Simulation summary

formula  space group  method  result  experimental value
germanium monoselenide (GeSe)  R-3m  r2SCAN+rVV10  density 5.30 g/cm³; energy above competing phases -15 meV/atom; cohesive energy 3.62 eV/atom  GeSe (Pnma): cohesive energy = 3.33 eV per atom (heats of formation); GeSe (orthorhombic, Pnma): density = 5.56 g/cm³
ordered ZrSi1.75Ge0.25  Cm  r2SCAN  density 5.178 g/cm³; mean distance to the nearest neighbour 2.581 Å; lattice constant a 7.405 Å; lattice constant b 7.351 Å; lattice constant c 7.698 Å; β of the conventional cell 103.9 °  -
ordered Al0.5Ga0.5O  Cc  r2SCAN  density 3.561 g/cm³; mean distance to the nearest neighbour 1.809 Å; lattice constant a 5.706 Å; lattice constant b 8.218 Å; lattice constant c 5.701 Å; β of the conventional cell 116.1 °  -
Ba4Zr3TeO12  Im-3m  r2SCAN  density 6.25 g/cm³; energy above competing phases 77 meV/atom; cohesive energy 6.22 eV/atom  -
CrKr2F10  R-3m  r2SCAN+rVV10  density 2.14 g/cm³; energy above competing phases 78 meV/atom; cohesive energy 2.11 eV/atom  -
Ca8Mn15NiSb16  Cm  r2SCAN+rVV10  density 5.11 g/cm³; energy above competing phases 35 meV/atom; cohesive energy 3.58 eV/atom; states at Fermi level 0.13 per eV per atom  -
Ga2Si2O7  P2_1/c  r2SCAN  density 4.37 g/cm³; cohesive energy 5.72 eV/atom  -
Ni7Fe10O24  C2/m  r2SCAN+U  density 5.26 g/cm³; energy above competing phases 52 meV/atom; states at Fermi level 0.20 per eV per atom  -
LiAsF6  Fm-3m  r2SCAN  density 3.083 g/cm³; mean distance to the nearest neighbour 1.770 Å; lattice constant a 7.500 Å; mean distance from the As site to its 6 nearest neighbours 1.734 Å  -
Hf2NiAl8  P4/mmm  r2SCAN  density 5.88 g/cm³; energy above competing phases 26 meV/atom; cohesive energy 4.63 eV/atom; states at Fermi level 0.37 per eV per atom  -
Rb2Se2O7  P1  r2SCAN  density 3.51 g/cm³; energy above competing phases 19 meV/atom; cohesive energy 3.59 eV/atom  -
Sr3MgFe2O9  P3m1  HSE06  density 5.324 g/cm³; mean distance to the nearest neighbour 2.009 Å; lattice constant a 5.413 Å; lattice constant c 6.672 Å; mean distance from the Sr site to its 12 nearest neighbours 2.714 Å  -
Pt5SbTe2  I4/mmm  r2SCAN+D4  density 14.24 g/cm³; energy above competing phases 107 meV/atom; states at Fermi level 0.59 per eV per atom  -
La3BN3  P4/mmm  PBEsol  density 6.98 g/cm³; energy above competing phases 67 meV/atom; states at Fermi level 0.36 per eV per atom  -
Ba6Ga2O  P2_1/c  HSE06  density 4.58 g/cm³; energy above competing phases 44 meV/atom  -
PbSn2O6  P2_1/c  r2SCAN  density 7.96 g/cm³; energy above competing phases 20 meV/atom; cohesive energy 4.48 eV/atom  -